Computed values

ZrTiF6 (zirconium titanium fluoride) [R-3m] / r2SCAN+U / vibrational entropy at 50 K 24.0 J/(mol K) / vibrational entropy at 100 K 71.2 J/(mol K) / vibrational entropy at 200 K 155.2 J/(mol K) / vibrational entropy at 298 K 219.2 J/(mol K) / vibrational entropy at 600 K 346.4 J/(mol K) / vibrational entropy at 1000 K 445.6 J/(mol K)
TlMn2S4 (thallium manganese sulfide) [P2/m] / r2SCAN, harmonic / upper-to-lower edge frequency ratio of the lowest phonon band gap (r2SCAN, 1 if no gap) 1 / r2SCAN ZPE 33.3 meV atom⁻¹ / vibrational entropy S_vib at 298 K (r2SCAN) 246.4 J/(mol K)
LaMg2Cu9 [P63/mmc] / r²SCAN / E above hull 0.0 meV atom⁻¹ / cohesion energy 3.68 eV atom⁻¹ / density of states at the Fermi level 0.38 per eV per atom / γ_bare 10.9 mJ/(mol K²) / volumetric mass density 7.14 g/cc
intermetallic Sr2Ag6ZnIn [C2/m] / r²SCAN / E above hull 102 meV atom⁻¹ / cohesion energy 2.63 eV atom⁻¹ / density of states at the Fermi level 0.42 per eV per atom / γ_bare 9.9 mJ/(mol K²) / volumetric mass density 6.76 g/cc
intermetallic CoRuIr2 [P4/mmm] / r²SCAN / E above hull 44 meV atom⁻¹ / cohesion energy 6.31 eV atom⁻¹ / density of states at the Fermi level 0.88 per eV per atom / γ_bare 8.28 mJ/(mol K²) / volumetric mass density 17.04 g/cc / SOC-corrected formation energy 0.003 eV atom⁻¹
intermetallic Hf2RhPd [C2/m] / r²SCAN / E above hull 1 meV atom⁻¹ / cohesion energy 6.38 eV atom⁻¹ / density of states at the Fermi level 0.64 per eV per atom / γ_bare 6.08 mJ/(mol K²) / volumetric mass density 13.01 g/cc / SOC-corrected formation energy -0.817 eV atom⁻¹
intermetallic Ti2RuIr [Fm-3m] / PBEsol+DMFT / Sommerfeld coefficient 12.468 mJ/(mol K²)
Ti3Si2O [C2/m] / PBEsol+DMFT / Sommerfeld coefficient 11.058 mJ/(mol K²)